Calculated properties

formula	space group	functional	result
rock salt niobium carbide	-	r²SCAN	cell volume V 90.01 Å³; number of atoms in the cell 8
RhNi intermetallic	No. 166	PBEsol	cell volume V (hexagonal axes) 73.61 Å³; number of formula units Z 3
NbCu intermetallic	No. 187	PBEsol	cell volume V (Z = 1) 29.68 Å³
PtGeSe	No. 29	r²SCAN	cell volume V 222.8 Å³; number of atoms in the cell 12; volume per atom 18.57 Å³
lutetium indium gallium nitride (Lu2In3Ga3N8)	No. 156	r²SCAN	cell volume V 228.0 Å³; number of formula units Z 1
Pt4Co4Ge	I4/mmm	r²SCAN	cell volume V (18 atoms) 240.2 Å³; volume per atom 13.34 Å³
BaPt2Cd intermetallic	No. 166	rMS-RPBEl	cell volume V (hexagonal axes) 316.4 Å³; number of atoms in the cell 12
Ba3SrAu4Sn2	C2	PBEsol	cell volume V 569.7 Å³; number of atoms in the cell 20
tin germanide (SnGe)	No. 194	GFN1-xTB (tight binding)	cell volume V 85.35 Å³; number of formula units Z 2; volume per atom 21.34 Å³
molybdenum indium telluride (Mo3InTe3)	No. 176	LDA	cell volume V 333.4 Å³; number of formula units Z 2
ZnAlInO4	Imma	vdW-DF	cell volume V (Z = 4) 335.7 Å³; volume per atom 11.99 Å³
Cu2ZnSnSe4 (CZTSe)	No. 121	PET-OMat-S+D3(BJ) (machine-learned potential)	cell volume V (Z = 2) 365.7 Å³
half-Heusler FeTaSb	No. 216	PBEsol	cell volume V (12 atoms) 205.5 Å³
beta-platinum(II) iodide	-	r²SCAN+D4	cell volume V (Z = 4) 398.6 Å³
Cr3La2Sr2SbO12	No. 12	r²SCAN	cell volume V (40 atoms) 479.2 Å³; volume per atom 11.98 Å³
Rh5Pt4 intermetallic	No. 139	r²SCAN	cell volume V 259.9 Å³; number of formula units Z 2; volume per atom 14.44 Å³
Nb2Co3Ir3 intermetallic	No. 69	r²SCAN+rVV10	cell volume V (32 atoms) 426.3 Å³
MnCoBe4 intermetallic	No. 186	r²SCAN	cell volume V 105.0 Å³; number of formula units Z 2
calcium nickel oxide (CaNiO2)	No. 166	r²SCAN+U	cell volume V (hexagonal axes) 133.6 Å³; number of formula units Z 3
BaCu2(AsO4)2	P21/c	r²SCAN	cell volume V 363.7 Å³; number of formula units Z 2; volume per atom 13.99 Å³
strontium tin hafnium oxide (Sr2SnHfO6)	No. 123	PBE	cell volume V (10 atoms) 140.8 Å³; volume per atom 14.08 Å³
gallium titanium vanadium oxide (GaTiVO6)	No. 102	r²SCAN	cell volume V (18 atoms) 180.2 Å³
Ca3SeC3	No. 187	r²SCAN	cell volume V (7 atoms) 132.9 Å³
β-copper(I) iodide	No. 186	PBE	cell volume V 114.1 Å³; number of formula units Z 2